MgMnTe₂ [P-4m2]; r2SCAN+U; cell volume V 133.3 Å³; number of atoms in the cell 4